Calculated properties

| Compound | Symmetry | Method | Median-to-maximum ratio of the plasma frequencies along the three principal axes | Solar-weighted absorptance of a planar surface [%] | Visible light transmittance of a film 10 nm thick [%] | −ε1/ε2 at 633 nm | Spectral reflectance at 633 nm [%] | Polarization-dependent reflectance difference (633 nm) [points] |
|---|---|---|---|---|---|---|---|---|
| mercury bismuth arsenide (HgBiAs) | R3m | DFT (r2SCAN) | 1 | 52 | 16 | 0.00 | 49 | 7 |